Computed values

N on O's site in ZrSiO4 (I41/amd) (in the growth that favours it most) was studied in r2SCAN with HSE06 band edges, where its charge-state +2 formation energy (EF at the VB maximum) equals 0.21 eV, its charge-state +1 formation energy (EF at the VB maximum) equals 1.19 eV, its charge-state 0 formation energy (EF at the VB maximum) equals 2.38 eV and its charge-state -1 formation energy (EF at the VB maximum) equals 4.90 eV.

N on Se's site in Cd4Te3Se (R3m) (in the growth that favours it most) was studied in r2SCAN+rVV10 with HSE06 band edges, where its charge-state +1 formation energy (EF at the VB maximum) equals 4.05 eV, its charge-state 0 formation energy (EF at the VB maximum) equals 3.57 eV and its charge-state -1 formation energy (EF at the VB maximum) equals 3.63 eV.

Sb_Te in calcium orthotellurate (Ca3TeO6) (P2_1/c) (optimal growth conditions for forming the defect) was studied in r2SCAN with HSE06 band edges (remark: further charges may be stable), where its charge-state 0 formation energy (EF at the VB maximum) equals 0.91 eV and its charge-state -1 formation energy (EF at the VB maximum) equals 2.29 eV.

Within r2SCAN with HSE06 band edges, O vacancy in Ba2Zr7O16 (R-3) (site 18f at 0.01 0.29 0.14, in the growth that favours it most) (remark: further charges may be stable) is found to have a charge-state +2 formation energy (EF at the VB maximum) of -6.70 eV, a charge-state +1 formation energy (EF at the VB maximum) of -3.01 eV and a charge-state 0 formation energy (EF at the VB maximum) of 0.96 eV.

C_N in N3Sr2Ta (C2/c) (lattice site 4e (0, 0.58, 0.25), growth environment where the defect forms most readily) was studied in r2SCAN with HSE06 band edges (remark: further charges may be stable), where its charge-state +2 formation energy (EF at the VB maximum) equals -0.44 eV, its charge-state +1 formation energy (EF at the VB maximum) equals 1.08 eV, its charge-state 0 formation energy (EF at the VB maximum) equals 1.79 eV and its charge-state -1 formation energy (EF at the VB maximum) equals 2.69 eV.

Se_S in Ag2B2S3Se (C2) (2b site (0, 0.3, 0.5), under growth conditions most favorable to the defect) was studied in r2SCAN with HSE06 band edges, where its charge-state 0 formation energy (EF at the VB maximum) equals -0.05 eV, its charge-state -1 formation energy (EF at the VB maximum) equals 2.68 eV and its charge-state -2 formation energy (EF at the VB maximum) equals 5.49 eV.

C_In in bixbyite indium oxide (Wyckoff position 24d at (0.28, 0, 0.25), chemical potential limit that minimizes the defect formation energy) was studied in r2SCAN with HSE06 band edges, where its charge-state +1 formation energy (EF at the VB maximum) equals -0.03 eV and its charge-state 0 formation energy (EF at the VB maximum) equals 2.54 eV.

Within r2SCAN+rVV10 with HSE06 band edges, Cd_Hg in CdHgS2 (Pna2_1) (optimal growth conditions for forming the defect) is found to have a charge-state +2 formation energy (EF at the VB maximum) of 0.61 eV and a charge-state 0 formation energy (EF at the VB maximum) of -0.10 eV.

Within r2SCAN with HSE06 band edges, interstitial Bi in BiVO4 (Pbcn) (in the growth that favours it most) is found to have a charge-state +5 formation energy (EF at the VB maximum) of -7.07 eV, a charge-state +4 formation energy (EF at the VB maximum) of -5.82 eV, a charge-state +3 formation energy (EF at the VB maximum) of -5.04 eV, a charge-state +2 formation energy (EF at the VB maximum) of -1.74 eV and a charge-state 0 formation energy (EF at the VB maximum) of 3.15 eV.

Li on Cd's site in Ag2CdSiSe2S2 (C2) (in the growth that favours it most) was studied in r2SCAN with HSE06 band edges, where its charge-state 0 formation energy (EF at the VB maximum) equals 0.82 eV and its charge-state -1 formation energy (EF at the VB maximum) equals 0.97 eV.

H_i in moganite (silica) (optimal growth conditions for forming the defect) was studied in r2SCAN with HSE06 band edges, where its charge-state +1 formation energy (EF at the VB maximum) equals -2.06 eV, its charge-state 0 formation energy (EF at the VB maximum) equals 3.48 eV and its charge-state -1 formation energy (EF at the VB maximum) equals 7.99 eV.

Al_Zr in O9Pb3Ti2Zr (Pmm2) (optimal growth conditions for forming the defect) was studied in r2SCAN with HSE06 band edges (remark: further charges may be stable), where its charge-state +1 formation energy (EF at the VB maximum) equals 1.73 eV, its charge-state 0 formation energy (EF at the VB maximum) equals 1.13 eV and its charge-state -1 formation energy (EF at the VB maximum) equals 1.59 eV.

Within r2SCAN+rVV10 with HSE06 band edges, S_i in As2SSe2 (C2/m) (optimal growth conditions for forming the defect) (remark: further charges may be stable) is found to have a charge-state 0 formation energy (EF at the VB maximum) of 0.84 eV and a charge-state -2 formation energy (EF at the VB maximum) of 2.77 eV.

V_S in potassium lanthanum sulfide (KLaS2) (R-3m) (optimal growth conditions for forming the defect) was studied in r2SCAN+rVV10 with HSE06 band edges (remark: further charges may be stable), where its charge-state +2 formation energy (EF at the VB maximum) equals -3.80 eV, its charge-state +1 formation energy (EF at the VB maximum) equals -1.77 eV and its charge-state 0 formation energy (EF at the VB maximum) equals 1.46 eV.

Within r2SCAN+rVV10 with HSE06 band edges, N_S in KS2Tb (R-3m) (optimal growth conditions for forming the defect) is found to have a charge-state +2 formation energy (EF at the VB maximum) of 0.77 eV, a charge-state 0 formation energy (EF at the VB maximum) of 2.22 eV and a charge-state -1 formation energy (EF at the VB maximum) of 3.09 eV.

O_i in Al10B12Ba8O41 (P-1) (optimal growth conditions for forming the defect) was studied in r2SCAN with HSE06 band edges, where its charge-state +1 formation energy (EF at the VB maximum) equals 1.47 eV, its charge-state 0 formation energy (EF at the VB maximum) equals 2.40 eV, its charge-state -1 formation energy (EF at the VB maximum) equals 4.97 eV and its charge-state -2 formation energy (EF at the VB maximum) equals 8.24 eV.

Ni_Ti in PZT 50/50 (Pb2ZrTiO6) (R3m) (optimal growth conditions for forming the defect) was studied in r2SCAN with HSE06 band edges, where its charge-state -4 formation energy (EF at the VB maximum) equals 11.01 eV.

Within r2SCAN with HSE06 band edges, Ni on Ga's site in AgCd2GaS4 (I-42m) (in the growth that favours it most) (remark: further charges may be stable) is found to have a charge-state +3 formation energy (EF at the VB maximum) of 1.29 eV, a charge-state +2 formation energy (EF at the VB maximum) of 1.64 eV, a charge-state +1 formation energy (EF at the VB maximum) of 1.12 eV, a charge-state 0 formation energy (EF at the VB maximum) of 0.93 eV, a charge-state -1 formation energy (EF at the VB maximum) of 2.06 eV and a charge-state -2 formation energy (EF at the VB maximum) of 4.86 eV.

Within r2SCAN+rVV10 with HSE06 band edges, I_Te in BaCa5Te6 (C2/m) (Wyckoff position 8j (0.24, 0.33, 0.74), chemical potential limit giving the lowest defect formation energy) (remark: further charges may be stable) is found to have a charge-state +1 formation energy (EF at the VB maximum) of -1.90 eV and a charge-state 0 formation energy (EF at the VB maximum) of 0.32 eV.

Within r2SCAN+rVV10 with HSE06 band edges, Ga_In in As4Ga3In (P-43m) (optimal growth conditions for forming the defect) (remark: Its formation energy is below zero at every Fermi level, so either the crystal takes up this defect in bulk, or a competing phase that would limit it isn't listed) is found to have a charge-state 0 formation energy (EF at the VB maximum) of -0.16 eV.

F_Br in rubidium tetrabromoaurate (RbAuBr4) (P2_1/c) (4e site (0.11, 0.01, 0.38), in equilibrium with the decomposition products of the host) was studied in r2SCAN+rVV10 with HSE06 band edges, where its charge-state +1 formation energy (EF at the VB maximum) equals -0.22 eV and its charge-state 0 formation energy (EF at the VB maximum) equals 0.20 eV.

F_S in Ba5SSe4 (Immm) (optimal growth conditions for forming the defect) was studied in r2SCAN+rVV10 with HSE06 band edges, where its charge-state +1 formation energy (EF at the VB maximum) equals -1.98 eV and its charge-state 0 formation energy (EF at the VB maximum) equals 0.82 eV.

N_Zn in Ca2N2Zn (I4/mmm) (optimal growth conditions for forming the defect) was studied in r2SCAN with HSE06 band edges (remark: further charges may be stable), where its charge-state +3 formation energy (EF at the VB maximum) equals 0.46 eV, its charge-state +2 formation energy (EF at the VB maximum) equals 0.88 eV and its charge-state +1 formation energy (EF at the VB maximum) equals 1.16 eV.

Within r2SCAN+rVV10 with HSE06 band edges, As vacancy in Li2Ba2SbAs (P-6m2) (in the growth that favours it most) is found to have a charge-state +2 formation energy (EF at the VB maximum) of -0.70 eV, a charge-state +1 formation energy (EF at the VB maximum) of -0.25 eV, a charge-state 0 formation energy (EF at the VB maximum) of 0.96 eV and a charge-state -1 formation energy (EF at the VB maximum) of 2.53 eV.

Ge_Sn in half-Heusler zirconium nickel tin (optimal growth conditions for forming the defect) was studied in r2SCAN with HSE06 band edges, where its charge-state 0 formation energy (EF at the VB maximum) equals 0.20 eV.

Cd_N in cadmium cyanamide (CdCN2) (R-3m) (Δμ from equilibrium with the host's decomposition products) was studied in r2SCAN with HSE06 band edges (remark: further charges may be stable), where its charge-state -3 formation energy (EF at the VB maximum) equals 13.88 eV.

N_Si in BaN8OSi6 (Imm2) (lattice site 8e (0.2, 0.34, 0.97), growth environment where the defect forms most readily) was studied in r2SCAN with HSE06 band edges (remark: further charges may be stable), where its charge-state +1 formation energy (EF at the VB maximum) equals 7.58 eV, its charge-state 0 formation energy (EF at the VB maximum) equals 8.52 eV, its charge-state -1 formation energy (EF at the VB maximum) equals 10.19 eV, its charge-state -2 formation energy (EF at the VB maximum) equals 13.15 eV and its charge-state -3 formation energy (EF at the VB maximum) equals 17.19 eV.

N_O in M'-yttrium tantalate (Wyckoff position 4g (0.27, 0.44, 0.99), chemical potential limit giving the lowest defect formation energy) was studied in r2SCAN with HSE06 band edges (remark: further charges may be stable), where its charge-state +3 formation energy (EF at the VB maximum) equals -2.77 eV, its charge-state +2 formation energy (EF at the VB maximum) equals -1.14 eV, its charge-state +1 formation energy (EF at the VB maximum) equals 0.56 eV, its charge-state 0 formation energy (EF at the VB maximum) equals 2.30 eV and its charge-state -1 formation energy (EF at the VB maximum) equals 4.23 eV.

Mg_Al in AgAlSSe (Cc) (optimal growth conditions for forming the defect) was studied in r2SCAN with HSE06 band edges, where its charge-state 0 formation energy (EF at the VB maximum) equals 1.44 eV and its charge-state -1 formation energy (EF at the VB maximum) equals 1.63 eV.

Within r2SCAN with HSE06 band edges, Cl_O in BFMg2O3 (Pnma) (4c position, (x, y, z) = (0.03, 0.25, 0.86), growth chemical potentials minimizing the defect's E_form) is found to have a charge-state +1 formation energy (EF at the VB maximum) of -1.14 eV, a charge-state 0 formation energy (EF at the VB maximum) of 3.89 eV and a charge-state -1 formation energy (EF at the VB maximum) of 8.42 eV.

Within r2SCAN with HSE06 band edges, F on O's site in MgCdO2 (Cm) (site 2a at 0.31 0 0.46, in the growth that favours it most) is found to have a charge-state +1 formation energy (EF at the VB maximum) of -1.90 eV and a charge-state 0 formation energy (EF at the VB maximum) of 0.46 eV.

Within r2SCAN with HSE06 band edges, Zr_Y in GeO8Y4 (Pnma) (4c position, (x, y, z) = (0.02, 0.25, 0.03), growth chemical potentials minimizing the defect's E_form) (remark: further charges may be stable) is found to have a charge-state +1 formation energy (EF at the VB maximum) of -2.85 eV.